GaAgP<sub>2</sub>S<sub>6</sub> (C2) | r2SCAN+rVV10 | unit cell volume: 411.0 Å³ | number of atoms in the cell: 20
tetragonal NdRu2Ge2 (I4/mmm) | DFT-r2SCAN | unit cell volume (Z = 2): 183.0 Å³
Sn<sub>2</sub>CuNi (P-6m2) | DFT-PBE | unit cell volume: 146.4 Å³ | number of atoms in the cell: 8
C<sub>12</sub>H<sub>14</sub>ClN<sub>5</sub>O<sub>2</sub>S (P-1) | r2SCAN+rVV10 | unit cell volume: 701.4 Å³ | number of formula units Z: 2
La3Ga2Al3 (Cmcm) | DFT-r2SCAN | unit cell volume (32 atoms): 833.0 Å³
CdPbTe<sub>2</sub> (Pmn2<sub>1</sub>) | PET-MAD-S 1.6 (machine-learned potential) | unit cell volume (8 atoms): 261.6 Å³ | volume per atom: 32.70 Å³
Ga<sub>2</sub>Mg<sub>3</sub>Cl<sub>8</sub> (C2/m) | r2SCAN+rVV10 | unit cell volume: 658.1 Å³ | number of atoms in the cell: 26 | volume per atom: 25.31 Å³
BiYO<sub>2</sub>Se (Cmcm) | DFT-r2SCAN | unit cell volume: 359.8 Å³ | number of formula units Z: 4 | volume per atom: 17.99 Å³
Zn<sub>2</sub>HgSeTe<sub>2</sub> (I-4m2) | DFT (LDA) | unit cell volume: 322.4 Å³ | number of atoms in the cell: 12 | volume per atom: 26.87 Å³
CCl<sub>3</sub>F<sub>3</sub>Si (C2/m) | SevenNet-l3i5+D3(BJ) (machine-learned potential) | unit cell volume: 687.8 Å³ | number of formula units Z: 4
ZnSc<sub>2</sub>Zr<sub>3</sub> (P4/mmm) | DFT-PBEsol | unit cell volume (6 atoms): 126.0 Å³
O1-NiO2 (P-3m1) | HSE06+D3 | unit cell volume: 30.27 Å³ | number of formula units Z: 1
In<sub>3</sub>AuAs<sub>2</sub>S<sub>2</sub> (P-4m2) | DFT (LDA) | unit cell volume: 201.7 Å³ | number of formula units Z: 1
MgCsPO<sub>4</sub> (Pnma) | DFT-r2SCAN | unit cell volume (28 atoms): 479.9 Å³
AlSe (Fm-3m) | rev-vdW-DF2 | unit cell volume (8 atoms): 162.5 Å³
antiperovskite InSc<sub>3</sub>C | DFT (LDA) | unit cell volume (5 atoms): 88.21 Å³
rhombohedral Bi3AlO6 (R3) | PET-OMAD-S+D3(BJ) (machine-learned potential) | unit cell volume (hexagonal axes): 408.4 Å³ | number of atoms in the cell: 30
MgIn2S4 (Imma) | r2SCAN+rVV10 | unit cell volume: 616.6 Å³ | number of atoms in the cell: 28
Ta<sub>13</sub>O<sub>33</sub> (C2) | DFT-r2SCAN | unit cell volume: 1271 Å³ | number of formula units Z: 2
AlCoCuTi (P4mm) | DFT-PBEsol | unit cell volume: 50.61 Å³ | number of atoms in the cell: 4
CaPbHfTiO6 (I-4) | PET-MAD-S 1.6+D3(BJ) (machine-learned potential) | unit cell volume (Z = 2): 247.9 Å³
ordered PbS<sub>0.2</sub>Te<sub>0.8</sub> (R3m) | DFT (LDA) | unit cell volume (hexagonal axes, 30 atoms): 1174 Å³ | volume per atom: 39.13 Å³
Cu<sub>3</sub>Pt (R-3m) | DFT-HSE06 | unit cell volume (hexagonal axes, Z = 3): 156.1 Å³ | volume per atom: 13.01 Å³
YBiWO6 (C2) | DFT-r2SCAN | unit cell volume (Z = 4): 484.9 Å³ | volume per atom: 13.47 Å³
breithauptite (NiSb) | DFT-PBEsol | unit cell volume (Z = 2): 67.34 Å³
GaAlLi<sub>2</sub>Se<sub>2</sub>Te<sub>2</sub> (P1) | DFT-PBEsol | unit cell volume: 417.7 Å³ | number of formula units Z: 2
Ti<sub>2</sub>Y<sub>2</sub>O<sub>5</sub>S<sub>2</sub> (I4/mmm) | r2SCAN+rVV10 | unit cell volume (Z = 2): 323.8 Å³
Ga<sub>2</sub>Pt<sub>4</sub>BaNa (P-6m2) | DFT-r2SCAN | unit cell volume (8 atoms): 177.8 Å³
tetragonal Zr<sub>2</sub>Cu | DFT-PBEsol | unit cell volume (6 atoms): 112.2 Å³
ordered PbS<sub>0.4</sub>Se<sub>0.2</sub>Te<sub>0.4</sub> (Imm2) | DFT-r2SCAN | unit cell volume: 609.6 Å³ | number of atoms in the cell: 20 | volume per atom: 30.48 Å³
Cu2ZnSiS3Se (Cm) | DFT-HSE06 | unit cell volume: 304.5 Å³ | number of atoms in the cell: 16 | volume per atom: 19.03 Å³
RhTiLiSi (F-43m) | DFT-r2SCAN | unit cell volume (16 atoms): 209.6 Å³